Compound; Symmetry; Case; Functional; Remark; Result
CH4LiO3P; P21/c, monoclinic; electron carriers; r2SCAN with spin–orbit coupling; -; "Seebeck coefficient at 600 K and a carrier concentration of 1e+18 cm⁻³ -521 uV/K; Seebeck coefficient at 600 K and a carrier concentration of 1e+19 cm⁻³ -325 uV/K; Seebeck coefficient at 600 K and a carrier concentration of 1e+20 cm⁻³ -145 uV/K"
SnB2O3F2; P31m, trigonal; electron carriers; HSE06 with spin–orbit coupling; -; "Seebeck coefficient at 600 K and a carrier concentration of 1e+18 cm⁻³ -706 uV/K; Seebeck coefficient at 600 K and a carrier concentration of 1e+19 cm⁻³ -508 uV/K; Seebeck coefficient at 600 K and a carrier concentration of 1e+20 cm⁻³ -312 uV/K; Seebeck coefficient at 600 K and a carrier concentration of 1e+21 cm⁻³ -136 uV/K"
Zr2ON2; P1, triclinic; mobile holes (h⁺); HSE06 with spin–orbit coupling; -; "Seebeck coefficient at 600 K and a carrier concentration of 1e+18 cm⁻³ 676 uV/K; Seebeck coefficient at 600 K and a carrier concentration of 1e+19 cm⁻³ 478 uV/K; Seebeck coefficient at 600 K and a carrier concentration of 1e+20 cm⁻³ 282 uV/K; Seebeck coefficient at 600 K and a carrier concentration of 1e+21 cm⁻³ 97 uV/K"
LuBi2O4Cl; P4/mmm, tetragonal; electron carriers; HSE06 with spin–orbit coupling; -; "Seebeck coefficient at 600 K and a carrier concentration of 1e+18 cm⁻³ -435 uV/K; Seebeck coefficient at 600 K and a carrier concentration of 1e+19 cm⁻³ -243 uV/K; Seebeck coefficient at 600 K and a carrier concentration of 1e+20 cm⁻³ -88 uV/K"
NaCl-type PrBi; -; electron carriers; HSE06; -; "Seebeck coefficient at 600 K and a carrier concentration of 1e+18 cm⁻³ -7 uV/K; Seebeck coefficient at 600 K and a carrier concentration of 1e+19 cm⁻³ -7 uV/K; Seebeck coefficient at 600 K and a carrier concentration of 1e+20 cm⁻³ -9 uV/K; Seebeck coefficient at 600 K and a carrier concentration of 1e+21 cm⁻³ -18 uV/K"
ZnInPS; R3m, rhombohedral; mobile holes (h⁺); HSE06 with spin–orbit coupling; -; "Seebeck coefficient at 600 K and a carrier concentration of 1e+18 cm⁻³ 586 uV/K; Seebeck coefficient at 600 K and a carrier concentration of 1e+19 cm⁻³ 391 uV/K; Seebeck coefficient at 600 K and a carrier concentration of 1e+20 cm⁻³ 213 uV/K; Seebeck coefficient at 600 K and a carrier concentration of 1e+21 cm⁻³ 71 uV/K"
SrPdTeO6; P312, trigonal; mobile holes (h⁺); HSE06 with spin–orbit coupling; -; "Seebeck coefficient at 600 K and a carrier concentration of 1e+18 cm⁻³ 752 uV/K; Seebeck coefficient at 600 K and a carrier concentration of 1e+19 cm⁻³ 553 uV/K; Seebeck coefficient at 600 K and a carrier concentration of 1e+20 cm⁻³ 358 uV/K; Seebeck coefficient at 600 K and a carrier concentration of 1e+21 cm⁻³ 178 uV/K"
SrBi2ZrO6; R3, rhombohedral; mobile holes (h⁺); r2SCAN with spin–orbit coupling; The holes are so heavy that they may hop rather than move in bands, which the calculation assumes; "Seebeck coefficient at 600 K and a carrier concentration of 1e+18 cm⁻³ 796 uV/K; Seebeck coefficient at 600 K and a carrier concentration of 1e+19 cm⁻³ 597 uV/K; Seebeck coefficient at 600 K and a carrier concentration of 1e+20 cm⁻³ 398 uV/K; Seebeck coefficient at 600 K and a carrier concentration of 1e+21 cm⁻³ 195 uV/K"
La2Zr2O5S2; I4/mmm, tetragonal; mobile holes (h⁺); HSE06 with spin–orbit coupling; -; "Seebeck coefficient at 600 K and a carrier concentration of 1e+18 cm⁻³ 602 uV/K; Seebeck coefficient at 600 K and a carrier concentration of 1e+19 cm⁻³ 405 uV/K; Seebeck coefficient at 600 K and a carrier concentration of 1e+20 cm⁻³ 219 uV/K; Seebeck coefficient at 600 K and a carrier concentration of 1e+21 cm⁻³ 91 uV/K"
LiNbO3-type ZnGeO3; R3c; electrons; r2SCAN with spin–orbit coupling; -; "Seebeck coefficient at 600 K and a carrier concentration of 1e+18 cm⁻³ -410 uV/K; Seebeck coefficient at 600 K and a carrier concentration of 1e+19 cm⁻³ -219 uV/K; Seebeck coefficient at 600 K and a carrier concentration of 1e+20 cm⁻³ -74 uV/K"
BaZn2O3; Immm, orthorhombic; mobile holes (h⁺); HSE06 with spin–orbit coupling; -; "Seebeck coefficient at 600 K and a carrier concentration of 1e+18 cm⁻³ 694 uV/K; Seebeck coefficient at 600 K and a carrier concentration of 1e+19 cm⁻³ 496 uV/K; Seebeck coefficient at 600 K and a carrier concentration of 1e+20 cm⁻³ 299 uV/K; Seebeck coefficient at 600 K and a carrier concentration of 1e+21 cm⁻³ 116 uV/K"
PbZr3O8; I-42m; electrons; r2SCAN with spin–orbit coupling; -; "Seebeck coefficient at 600 K and a carrier concentration of 1e+18 cm⁻³ -585 uV/K; Seebeck coefficient at 600 K and a carrier concentration of 1e+19 cm⁻³ -388 uV/K; Seebeck coefficient at 600 K and a carrier concentration of 1e+20 cm⁻³ -202 uV/K; Seebeck coefficient at 600 K and a carrier concentration of 1e+21 cm⁻³ -78 uV/K"
PbCdOCl2; P21/c, monoclinic; mobile holes (h⁺); r2SCAN with spin–orbit coupling; -; "Seebeck coefficient at 600 K and a carrier concentration of 1e+18 cm⁻³ 731 uV/K; Seebeck coefficient at 600 K and a carrier concentration of 1e+19 cm⁻³ 533 uV/K; Seebeck coefficient at 600 K and a carrier concentration of 1e+20 cm⁻³ 336 uV/K; Seebeck coefficient at 600 K and a carrier concentration of 1e+21 cm⁻³ 147 uV/K"
SrCaZnP2; Cmc21, orthorhombic; electron carriers; HSE06 with spin–orbit coupling; -; "Seebeck coefficient at 600 K and a carrier concentration of 1e+18 cm⁻³ -568 uV/K; Seebeck coefficient at 600 K and a carrier concentration of 1e+19 cm⁻³ -369 uV/K; Seebeck coefficient at 600 K and a carrier concentration of 1e+20 cm⁻³ -173 uV/K; Seebeck coefficient at 600 K and a carrier concentration of 1e+21 cm⁻³ -31 uV/K"
Ag3Ga(PO4)2; C2/m, monoclinic; electron carriers; HSE06 with spin–orbit coupling; -; "Seebeck coefficient at 600 K and a carrier concentration of 1e+18 cm⁻³ -497 uV/K; Seebeck coefficient at 600 K and a carrier concentration of 1e+19 cm⁻³ -301 uV/K; Seebeck coefficient at 600 K and a carrier concentration of 1e+20 cm⁻³ -127 uV/K"
HfGa2; I41/amd, tetragonal; mobile holes (h⁺); HSE06 with spin–orbit coupling; -; "Seebeck coefficient at 600 K and a carrier concentration of 1e+18 cm⁻³ 7 uV/K; Seebeck coefficient at 600 K and a carrier concentration of 1e+19 cm⁻³ 7 uV/K; Seebeck coefficient at 600 K and a carrier concentration of 1e+20 cm⁻³ 7 uV/K; Seebeck coefficient at 600 K and a carrier concentration of 1e+21 cm⁻³ 6 uV/K"
Bi2MgSnO6; R3; holes; HSE06 with spin–orbit coupling; -; "Seebeck coefficient at 600 K and a carrier concentration of 1e+18 cm⁻³ 800 uV/K; Seebeck coefficient at 600 K and a carrier concentration of 1e+19 cm⁻³ 601 uV/K; Seebeck coefficient at 600 K and a carrier concentration of 1e+20 cm⁻³ 403 uV/K; Seebeck coefficient at 600 K and a carrier concentration of 1e+21 cm⁻³ 210 uV/K"
O3-LiCoO2; -; electron carriers; HSE06 with spin–orbit coupling; -; "Seebeck coefficient at 600 K and a carrier concentration of 1e+18 cm⁻³ -815 uV/K; Seebeck coefficient at 600 K and a carrier concentration of 1e+19 cm⁻³ -617 uV/K; Seebeck coefficient at 600 K and a carrier concentration of 1e+20 cm⁻³ -419 uV/K; Seebeck coefficient at 600 K and a carrier concentration of 1e+21 cm⁻³ -228 uV/K"
Rb2PtC2; P-3m1, trigonal; electron carriers; r2SCAN with spin–orbit coupling; The undoped crystal's own electrons and holes change the coefficient by 10 μV/K or more up to 10¹⁹ per cm³ at 900 K, and the second set's often at heavier doping and lower temperature too. Those values hang on the gap, and on giving electrons and holes the same relaxation time. r2SCAN usually makes a gap too narrow. HSE06 gives these bands a gap of 1.49 eV; "Seebeck coefficient at 600 K and a carrier concentration of 1e+18 cm⁻³ -590 uV/K; Seebeck coefficient at 600 K and a carrier concentration of 1e+19 cm⁻³ -393 uV/K; Seebeck coefficient at 600 K and a carrier concentration of 1e+20 cm⁻³ -206 uV/K; Seebeck coefficient at 600 K and a carrier concentration of 1e+21 cm⁻³ -66 uV/K"
CdGa4As4Se; R3m, rhombohedral; mobile holes (h⁺); HSE06 with spin–orbit coupling; -; "Seebeck coefficient at 600 K and a carrier concentration of 1e+18 cm⁻³ 508 uV/K; Seebeck coefficient at 600 K and a carrier concentration of 1e+19 cm⁻³ 316 uV/K; Seebeck coefficient at 600 K and a carrier concentration of 1e+20 cm⁻³ 158 uV/K; Seebeck coefficient at 600 K and a carrier concentration of 1e+21 cm⁻³ 71 uV/K"
Ba2BiSbS5; Cmc21, orthorhombic; electron carriers; HSE06 with spin–orbit coupling; -; "Seebeck coefficient at 600 K and a carrier concentration of 1e+18 cm⁻³ 1 uV/K; Seebeck coefficient at 600 K and a carrier concentration of 1e+19 cm⁻³ -140 uV/K; Seebeck coefficient at 600 K and a carrier concentration of 1e+20 cm⁻³ -145 uV/K; Seebeck coefficient at 600 K and a carrier concentration of 1e+21 cm⁻³ -59 uV/K"
Hg3BeTe4; P-43m, cubic; mobile holes (h⁺); r2SCAN with spin–orbit coupling; The undoped crystal's own electrons and holes change the coefficient by 10 μV/K or more up to 10¹⁹ per cm³ at 600 K and up to 10¹⁹ at 900 K, and the second set's often at heavier doping and lower temperature too. Those values, of which some even have their sign reversed, hang on the gap, and on giving electrons and holes the same relaxation time. r2SCAN usually makes a gap too narrow. HSE06 gives these bands a gap of 0.63 eV; "Seebeck coefficient at 600 K and a carrier concentration of 1e+18 cm⁻³ 10 uV/K; Seebeck coefficient at 600 K and a carrier concentration of 1e+19 cm⁻³ 370 uV/K; Seebeck coefficient at 600 K and a carrier concentration of 1e+20 cm⁻³ 200 uV/K; Seebeck coefficient at 600 K and a carrier concentration of 1e+21 cm⁻³ 72 uV/K"
BaTe3O8; C2/c, monoclinic; mobile holes (h⁺); HSE06 with spin–orbit coupling; -; "Seebeck coefficient at 600 K and a carrier concentration of 1e+18 cm⁻³ 734 uV/K; Seebeck coefficient at 600 K and a carrier concentration of 1e+19 cm⁻³ 536 uV/K; Seebeck coefficient at 600 K and a carrier concentration of 1e+20 cm⁻³ 338 uV/K; Seebeck coefficient at 600 K and a carrier concentration of 1e+21 cm⁻³ 143 uV/K"
K3Ag3As2; R-3m, rhombohedral; mobile holes (h⁺); HSE06 with spin–orbit coupling; -; "Seebeck coefficient at 600 K and a carrier concentration of 1e+18 cm⁻³ 615 uV/K; Seebeck coefficient at 600 K and a carrier concentration of 1e+19 cm⁻³ 420 uV/K; Seebeck coefficient at 600 K and a carrier concentration of 1e+20 cm⁻³ 247 uV/K; Seebeck coefficient at 600 K and a carrier concentration of 1e+21 cm⁻³ 136 uV/K"